Calculated properties

Cu₃Y₇Te₁₂ (P1, no. 1) | r2SCAN+rVV10 | me* (7° from [100]) 0.37 m_0 | conduction-band effective mass 4° off the ac-plane normal 0.40 m_0 | electron effective mass in a direction tilted 7 degrees from the perpendicular to the ab plane 0.45 m_0
monoclinic HfTe₃(001) deposited on TiSi₂(001) (Fddd), coincidence cell 3 | r2SCAN+rVV10 | W_sep 1.09 J/m^2 | d_min (film–substrate) 2.83 Å | work function of HfTe₃ minus that of TiSi₂ 1.35 eV
WGe₂/ZnS(110) Schottky junction | r²SCAN | interfacial energy γ 1.26 J/m^2
AuMoZr₂ (Fm3̄m, no. 225), under biaxial strain of +1% in the (001) plane | HSE | frequency of the lowest Γ-point optical mode (negative values denote imaginary frequencies) 123.5 cm^-1
alpha-calcium pentafluoroaluminate (C2/c, no. 15), fluorine vacancy defect (Vac_F), 8f site at (0.22, 0.02, 0.61), most favorable growth conditions for the defect | r2SCAN with HSE06 band edges | formation energy with the Fermi level at midgap -0.46 eV
Al₂Ru₃B₂ (Cmmm, no. 65) | isotropic Eliashberg theory in r2SCAN | superconducting critical temperature Tc from the isotropic Eliashberg equations 9.2 K
In₄P₃Bi (P4̄3m, no. 215) | AM05 | frequency of the lowest Γ-point optical mode (negative values denote imaginary frequencies) 43.19 cm^-1
Nb₃S₄ (P3̄m1, no. 164), sheet, 1L | HSE06+D3(BJ) | N(E) within ~0.2 eV of EF 0.232 states/eV per atom
LaRu2GaC (Cmcm) | r²SCAN | elastic constant C11 207 GPa | elastic constant C12 97.3 GPa | elastic constant C13 134 GPa | elastic constant C22 245 GPa | elastic constant C23 107 GPa | elastic constant C33 215 GPa
TiS (P63/mmc), at 300 K | r²SCAN (remark: metallic, and in good metals electrons carry most of the heat; the lattice part leaves out scattering by electrons, so may be too high) | electronic thermal conductivity from the Wiedemann–Franz law at room temperature 14 W m⁻¹ K⁻¹ | phonon thermal conductivity 25 W m⁻¹ K⁻¹ | κ_lat without phonon-isotope scattering 26 W m⁻¹ K⁻¹ | lattice thermal conductivity κL for 100 nm grains 15 W m⁻¹ K⁻¹ | thermal diffusivity of the lattice 10 mm²/s | ρc_v 2.44 MJ/(m³ K) | heat-capacity-weighted relative anharmonic linewidth (% of phonon frequency) 0.57; vs measured: TiS (α): thermal conductivity 4.81 W/(m K)
Sn/SiGe(001) Schottky junction | r2SCAN with HSE06 band edges | electron injection barrier 0.798 eV | hole injection barrier 0.236 eV
Bi₂NiSr₃O₉ (P3̄m1, no. 164) | HSE | calculated band gap 0.0 eV